Formula, Symmetry, Case, Method, Remark, Result
LaSc3GaN5, No. 160, -, DFT (PBEsol), -, lowest zone-centre optic mode frequency (negative when imaginary) 44.20 1/cm
HfTiNbGe, No. 99, -, hybrid DFT (HSE06), -, lowest zone-centre optic mode frequency (negative when imaginary) 132.7 1/cm
Sc2AuAl3, No. 166, -, DFT (PBEsol), -, "lowest zone-centre optic mode frequency (negative when imaginary) 98.29 1/cm; basal-plane ρ_e-ph at room temperature 24.19 μΩ-cm; ρ_c (phonon-limited, 300 K) 15.81 μΩ-cm; electron-phonon coupling strength λ 0.367; 300 K electron mean free path 5.384 nm"
MgHgF4, No. 123, -, SevenNet-0 (machine-learned potential), -, lowest zone-centre optic mode frequency (negative when imaginary) -100.0 1/cm
CuSnBi, F-43m, -, DFT (PBEsol), -, lowest zone-centre optic mode frequency (negative when imaginary) 87.64 1/cm
Y2SSe2, No. 71, -, DFT (PBEsol), -, lowest zone-centre optic mode frequency (negative when imaginary) 92.16 1/cm; mean clamped-ion dielectric constant 7.394; directionally averaged lattice thermal conductivity κ_L at room temperature 7.405 W/m·K; directionally averaged lattice thermal conductivity at room temperature without isotope scattering 7.522 W/m·K; polarization-averaged long-wavelength refractive index 2.719
La2SeF2Cl2, No. 166, -2.4% [1-100] uniaxial strain, PET-MAD-S 1.6+D3(BJ) (machine-learned potential), -, lowest zone-centre optic mode frequency (negative when imaginary) 52.73 1/cm
InGaAl2P4, No. 111, +2.4% [001] uniaxial strain, GFN1-xTB (tight binding), -, lowest zone-centre optic mode frequency (negative when imaginary) 71.75 1/cm
GaAlNP, No. 156, -, PET-OMAD-S (machine-learned potential), -, lowest zone-centre optic mode frequency (negative when imaginary) 62.64 1/cm
Ti2CuGe, P4/mmm, -1% biaxial strain in the (001) plane, optPBE-vdW, -, lowest zone-centre optic mode frequency (negative when imaginary) 123.1 1/cm
Ba2SrNBi, No. 123, -, DFT-LDA, -, lowest zone-centre optic mode frequency (negative when imaginary) -34.38 1/cm
InAl3Sb2As2, Cm, +0.8% biaxial strain in the (010) plane, DFT (PBEsol), -, lowest zone-centre optic mode frequency (negative when imaginary) 36.39 1/cm
ScHfSnN, P-3m1, -, DFT (PBEsol), -, "lowest zone-centre optic mode frequency (negative when imaginary) 64.69 1/cm; basal-plane ρ_e-ph at room temperature 12.97 μΩ-cm; ρ_c (phonon-limited, 300 K) 40.25 μΩ-cm; electron-phonon coupling strength λ 0.275; 300 K electron mean free path 10.12 nm"
RbCdLaF6, No. 149, -, DFT (PBEsol), -, lowest zone-centre optic mode frequency (negative when imaginary) 34.35 1/cm; mean clamped-ion dielectric constant 2.109; polarization-averaged long-wavelength refractive index 1.452; birefringence (n_e − n_o) -0.084
Ti4TaV3Mn2, Amm2, +2% uniaxial strain along [100], DFT (PBEsol), -, lowest zone-centre optic mode frequency (negative when imaginary) 62.95 1/cm
YSi2TaS8, No. 119, -, DFT (PBEsol), -, lowest zone-centre optic mode frequency (negative when imaginary) -69.93 1/cm
AlPO4, No. 4, "biaxial ε_∥ = -1.2%, (001) plane", PET-OMat-S (machine-learned potential), -, lowest zone-centre optic mode frequency (negative when imaginary) 48.40 1/cm
Nb2Ni, No. 140, "biaxial ε_∥ = +2.4%, (100) plane", hybrid DFT (HSE06), -, lowest zone-centre optic mode frequency (negative when imaginary) 98.47 1/cm
Ag2O3, No. 43, "+3% strain along the [001] axis, no transverse cell relaxation", SevenNet-l3i5+D3(BJ) (machine-learned potential), -, lowest zone-centre optic mode frequency (negative when imaginary) 91.37 1/cm
Rb2KInBr4, P2/m, -, DFT (PBEsol), -, lowest zone-centre optic mode frequency (negative when imaginary) 28.56 1/cm; mean clamped-ion dielectric constant 3.196; polarization-averaged long-wavelength refractive index 1.788
Ta2WCu, Fm-3m, -, AM05, -, lowest zone-centre optic mode frequency (negative when imaginary) 135.1 1/cm
ICl3, P-1, at 4 GPa, rVV10, -, lowest zone-centre optic mode frequency (negative when imaginary) 58.89 1/cm
Al2BiSbO8, No. 71, -, DFT (PBEsol), -, lowest zone-centre optic mode frequency (negative when imaginary) 69.79 1/cm
Cu2SiCl6, R3, -, r2SCAN+D3(BJ), -, lowest zone-centre optic mode frequency (negative when imaginary) 66.83 1/cm
PtTeBr2, No. 11, cell parameters taken from PtTeCl2, rVV10, -, lowest zone-centre optic mode frequency (negative when imaginary) 41.92 1/cm
BeCd3Te4, R3m, -, DFT (PBEsol), -, lowest zone-centre optic mode frequency (negative when imaginary) 24.03 1/cm
Ga2Te3, No. 109, -, DFT (r2SCAN), -, lowest zone-centre optic mode frequency (negative when imaginary) 33.53 1/cm
BaMnGe, No. 129, P = 4 GPa, SevenNet-l3i5 (machine-learned potential), doubtful: it relaxed to a cell whose proportions differ from the given one's by over 8%, lowest zone-centre optic mode frequency (negative when imaginary) 70.55 1/cm
K2InBiCl6, No. 146, shear strain of +2.25% between the [11-20] and [0001] directions, DFT (PBEsol), -, lowest zone-centre optic mode frequency (negative when imaginary) 50.78 1/cm; mean clamped-ion dielectric constant 3.825; polarization-averaged long-wavelength refractive index 1.956
MgCd4SSe4, No. 160, cell parameters taken from MgZn4SSe4, DFT (r2SCAN), -, lowest zone-centre optic mode frequency (negative when imaginary) -30.54 1/cm
HfWMo2S8, No. 5, -, r2SCAN+rVV10, -, lowest zone-centre optic mode frequency (negative when imaginary) 101.2 1/cm
YbIn2Sb2, No. 164, cell parameters taken from YbCd2Sb2, DFT (PBEsol), -, lowest zone-centre optic mode frequency (negative when imaginary) 61.78 1/cm